Computed values

Calculations on C24H14O (P21) with HSE06 hybrid DFT yield a computed E_g of 2.65 eV.

Calculations on rhombohedral Ag3CuSe2 (R32) (under biaxial strain of -1.5% in the (11-20) plane) with vdW-DF-C09 yield a computed E_g of 0.00 eV.

With DD-RSH-CAM, we obtain for cubic TiRhSb (F-43m) (in the TiRhBi lattice) a computed E_g of 1.12 eV.

With HSE06 hybrid DFT, we obtain for RuHBr4 (C2/c) a computed E_g of 1.82 eV.

Calculations on CsZnCdBO3Cl2 (R3) with PBEsol+D3 yield a computed E_g of 3.36 eV.

With SOGGA, we obtain for rhombohedral In2Al5As4Sb3 (R3m) (+0.75% uniaxial strain parallel to [0001]) a computed E_g of 0.00 eV.

With evGW0@PBEsol, we obtain for cubic Cs2InBiI6 (Fm-3m) (under biaxial strain of +3% in the (111) plane) a computed E_g of 1.15 eV.

With HSE06 hybrid DFT, we obtain for tetragonal Li10SnP2S12 (P4_2mc) a computed E_g of 3.12 eV.

With HSE06 hybrid DFT, we obtain for Eu3MnO6 (R-3) a computed E_g of 0.00 eV.

As measured, Xe (solid) at ambient pressure has a band gap of 9.3 eV (direct). With TASK, we obtain for cubic Xe (Fm-3m) (at a pressure of 8 GPa) a computed E_g of 7.93 eV.

Calculations on Sr2Pd4As3P (P-4m2) with HSE06 hybrid DFT yield a computed E_g of 0.00 eV.

In experiments on SrBi2Ta2O9 (Cmc21), the band gap is 3.94 eV (photoconductivity). With HSE06 hybrid DFT, we obtain for SrBi2Ta2O9 (I4/mmm) a computed E_g of 3.59 eV.